First-principles data

CaMgS2 in P4/mmm by PBEsol+SOC -> cell volume V 80.44 Å³, number of formula units Z 1
Ge5SiO12 in P-1 by r²SCAN -> cell volume V (Z = 1) 160.7 Å³
Zr4Si5Ge3 in Cm by GGA-PBEsol -> cell volume V 404.2 Å³, number of formula units Z 2
ZnGa2SnN4 in I-4 by MACE-MPA-0+D3(BJ) (machine-learned potential) -> cell volume V 200.0 Å³, number of atoms in the cell 16
Bi2GeO5 in Cmc21 by GGA-PBEsol -> cell volume V (32 atoms) 461.1 Å³, volume per atom 14.41 Å³
K2S in Fm-3m by PET-OMat-S (machine-learned potential) -> cell volume V (Z = 4) 416.8 Å³
Mn3Ga7 in C2/m by r²SCAN -> cell volume V 654.4 Å³, number of formula units Z 4, volume per atom 16.36 Å³
stannite Cu2CdGeSe4 in I-42m by GGA-PBEsol -> cell volume V (16 atoms) 363.5 Å³, volume per atom 22.72 Å³